vdW-DF3-opt2 run on natalyite (NaVSi2O6) finished: spin moment per V atom = 1.48 Bohr magnetons